Q: What does r²SCAN+U+rVV10 shifted to the HSE06 gap give for CsTl2WCl8 (P2/m, #10)?
A: The refractive index at 40° from [001] at a wavelength of 589 nm is 1.94, the RI at 589 nm (along b) is 2.12 and the n(589 nm) at 19° from the a axis is 2.10.

Task: estimate the Hartree-Fock result for Al6N2P3As (P3m1, #156).
Answer: calculated electronic band gap 5.98 eV

Q: What does r2SCAN meta-GGA give for MgZr2Pd3 (P-3m1, #164)?
A: The atomic volume is 17.8 A^3/atom.

Q: What does r2SCAN meta-GGA give for U3Ta2NbC6 (C2/m, #12)?
A: The bulk resistivity times mean free path along the axis where the product is largest is 30.8 ×10⁻¹⁶ Ω m².